Simulation summary

At the GFN1-xTB (tight binding) level, SnSi2 in #139 shows a unit cell volume (Z = 2) of 100.4 Å³.
At the r²SCAN level, CsRb2Ag3Bi2 in R-3m shows a unit cell volume (hexagonal axes, 24 atoms) of 867.4 Å³.
At the HSE06 level, PbSi53 in #216 shows a conventional cell volume of 4406 Å³, a number of atoms in the cell of 216 and a volume per atom of 20.40 Å³.
At the r2SCAN+rVV10 level, ScInSb2 in #156 shows a volume of the conventional unit cell of 121.1 Å³ and a number of atoms in the cell of 4.